Calculated properties

r²SCAN+rVV10 gives monoclinic Ba<sub>3</sub>Zn<sub>2</sub>Sb<sub>4</sub> (No. 12) a field gradient Vzz (Zn) of -0.98 ×10²¹ V/m², a field gradient's asymmetry (Zn) of 1, a quadrupole coupling size (Zn) of 2.88 MHz and a highest NQR line (Zn) of 0.762 MHz.
r²SCAN gives a substitutional Li impurity at the Ga site next to a substitutional As impurity at the N site in GaN (remark: As_N–Li_Ga(+4) can rearrange into a lower defect; As_N–Li_Ga(+4) may not be converged; As_N–Li_Ga can rearrange into a lower defect; a lower state of As_N–Li_Ga(+4) may be missing) a metastable transition level above valence band (+4/+3) of -0.18 eV.
r²SCAN+U predicts that Ca3MnO4 (C2/m) has a mean Bader basin volume (Ca) of 11.3 Å³, a mean Bader basin volume (Mn) of 10.9 Å³ and a mean Bader basin volume (O) of 14.9 Å³.
r²SCAN+rVV10 predicts that C5H11NO2S (C2/c) has a distance to the next valence band of 0.00 eV.
r²SCAN+rVV10 predicts that trigonal CaEuAu<sub>2</sub>Sb<sub>2</sub> (No. 156) has a magnetisation of 0.54 T and a spin polarisation at Fermi level of 69 %.
r²SCAN predicts that orthorhombic Sr<sub>2</sub>Cu<sub>3</sub>Zn (No. 69) has a formation energy of -0.08 eV per atom.
r²SCAN gives tetragonal YBi<sub>2</sub>O<sub>4</sub>Cl (No. 123) a rms displacement along one axis at 298 K (Y) of 0.076 Å, a rms displacement along one axis at 298 K (Bi) of 0.075 Å, a rms displacement along one axis at 298 K (O) of 0.084 Å and a rms displacement along one axis at 298 K (Cl) of 0.131 Å.
HSE predicts that a substitutional Nb impurity at the Th site in monoclinic K<sub>2</sub>ThSeS<sub>2</sub> (No. 12) has a transition level above valence band (-1/-2) of 3.39 eV and a transition level below conduction band (-1/-2) of 0.28 eV.
GGA-PBEsol predicts that monoclinic MgHg<sub>2</sub>Se<sub>3</sub> (No. 9) has a shear modulus (Hill average) of 14.26 GPa, a Young's modulus (Hill average) of 39.05 GPa, a Poisson's ratio (Hill average) of 0.369, a longitudinal speed of sound in a polycrystal of 3.236 km/s, a transverse speed of sound in a polycrystal of 1.476 km/s and an elastic Debye temperature of 163.1 K.
GGA-PBEsol predicts that CsNaY2Se4 (P-6m2) has a volume of 28.2 Å³ per atom.
HSE gives tetragonal CdGa<sub>2</sub>Te<sub>4</sub> (No. 111) a calculated band gap of 1.36 eV.
r²SCAN predicts that a neutral N vacancy in orthorhombic Hf<sub>3</sub>BN<sub>2</sub> (No. 71) has a change of the net moment by a vacancy of 0.00 μB.
r²SCAN+SOC gives conduction-band electrons in orthorhombic Y<sub>3</sub>TaO<sub>7</sub> (No. 63) a highest power factor over relaxation time (300 K) of 9.8 ×10¹⁰ W/(m K² s), a highest power factor over relaxation time (600 K) of 17 ×10¹⁰ W/(m K² s) and a highest power factor over relaxation time (900 K) of 19 ×10¹⁰ W/(m K² s).
r²SCAN predicts that MoPt4Cu (C2/m) has a permittivity at 633 nm (ε1) of -9.6 and a permittivity at 633 nm (ε2) of 38.
HSE predicts that tetragonal Ba<sub>2</sub>AgCuS<sub>4</sub> (No. 123) has a formation energy of -1.15 eV per atom.
r²SCAN gives monoclinic AgSeS (No. 10) a states at the Fermi level of 0.46 per eV per atom.
r²SCAN with HSE06 band edges gives Mg on Al's site in kyanite-type Al2GeO5 (P-1) (site 2i at 0.45 0.71 0.7, in the growth that favours it most) (remark: further charges may be stable) a formation energy with Fermi level in mid gap of 0.24 eV.
r²SCAN gives the 193Ir Mössbauer spectrum of Co8IrS8 (Fm-3m) an isomer shift against Ir metal (Ir) of -1.06 mm/s.
r²SCAN gives monoclinic YbWN<sub>3</sub> (No. 15) a distance to the next valence band of its spin of 0.03 eV.
r²SCAN gives tetragonal DyRuAsO (No. 129) a superconducting temperature at other mu star without 4f moments (0.10) of 0.00 K and a superconducting temperature at other mu star without 4f moments (0.16) of 0.00 K.
r²SCAN+rVV10 gives orthorhombic BaMg<sub>2</sub>As<sub>2</sub> (No. 62) an energy above hull of 34 meV/atom, a cohesive energy of 3.52 eV/atom and a density of 4.30 g/cm³.
r²SCAN predicts that KBaSrO6I (R3) has a lowest optical phonon at the zone centre (negative if imaginary) of 84.06 cm⁻¹, a mean electronic relative permittivity of 2.920, a long-wavelength refractive index (mean over directions) of 1.709 and a birefringence (extraordinary less ordinary index) of -0.057.
r²SCAN predicts that tetragonal MgYScPt<sub>2</sub> (No. 119) has a lowest optical phonon at the zone centre (negative if imaginary) of 65.09 cm⁻¹.
MACE-MPA-0+D3(BJ) (machine-learned potential) gives a two-dimensional (2D) nanosheet of monoclinic SnGeSe<sub>4</sub> (No. 15) (1-layer) a cleavage energy of 0.40 J/m².
GGA-PBEsol gives a substitutional Ni impurity at the Cu site in orthorhombic BaCu<sub>2</sub>Al<sub>3</sub> (No. 63) (1/8 substitution) a substitution energy of -0.57 eV.
r²SCAN with HSE06 band edges gives Ho on Zn's site in Zn2Si2AsP3 (C2) (in the growth that favours it most) a formation energy with Fermi level in mid gap of 2.47 eV.
r²SCAN predicts that EuMn4Al8 (I4/mmm) has a mean Bader charge (Eu) of 1.17 e, a mean Bader charge (Mn) of -0.80 e and a mean Bader charge (Al) of 0.25 e.
r²SCAN+rVV10 predicts that LiMgPdSn-type TiFeCoAl has a magnetic moment of 0.00 μB per atom.
r²SCAN gives tetragonal Ti<sub>2</sub>Mn<sub>2</sub>Rh<sub>2</sub>GaAl (No. 115) a largest spin moment within a sphere of 3.59 μB and a best other order less best altermagnet of -24 meV per magnetic atom.
r²SCAN+rVV10 with HSE06 band edges gives a H interstitial in rhombohedral CdZnSe<sub>2</sub> (No. 160) (at the allowed chemical potentials that minimize its formation energy) a formation energy with Fermi level in mid gap of 1.67 eV.
r²SCAN shifted to the HSE06 gap predicts that tetragonal LaBiO<sub>4</sub> (No. 88) has a refractive index at 589 nm (across c) of 2.31 and a refractive index at 589 nm (along c) of 2.27.
r²SCAN+rVV10 predicts that tetragonal RbPbI<sub>2</sub>F (No. 123) has a formation energy of -1.60 eV per atom.